We ran r²SCAN+rVV10 on KMoO2(PO4) (Fddd) and found that its density is 3.34 g/cm³, its energy above competing phases is -3 meV/atom and its cohesive energy is 5.41 eV/atom.